First-principles data

SrVO3 on ZnO(10-10); DFT (r2SCAN); interfacial energy: 0.90 J m-2
NbC on ZnO(000-1); DFT (r2SCAN); interfacial energy: -1.42 J m-2
RuZn3 on CdZnTe2(001); DFT (r2SCAN); interfacial energy: 0.84 J m-2
Hf on InGaAs2(001); DFT (r2SCAN); interfacial energy: -0.77 J m-2
ZrGa<sub>2</sub>/InAs(110) contact; DFT (r2SCAN); interfacial energy: 0.76 J m-2
Ti<sub>2</sub>N/β-Ga<sub>2</sub>O<sub>3</sub>(100) contact; DFT (r2SCAN); interfacial energy: -1.78 J m-2
LuSi/Si(100) contact, with B segregation; DFT (r2SCAN); interfacial energy: 1.17 J m-2
α-FeSi<sub>2</sub>/BeTe(110) contact; DFT (r2SCAN); interfacial energy: 2.00 J m-2
Pd<sub>2</sub>B/6H-SiC(000-1) contact; DFT (r2SCAN); interfacial energy: 1.23 J m-2
MgB<sub>2</sub>/ZnO(000-1) contact; DFT (r2SCAN); interfacial energy: -2.68 J m-2
MgY/6H-SiC(0001) contact; DFT (r2SCAN); interfacial energy: 0.95 J m-2
Ti<sub>5</sub>Sn<sub>3</sub>/BeTe(001) contact; DFT (r2SCAN); interfacial energy: 0.51 J m-2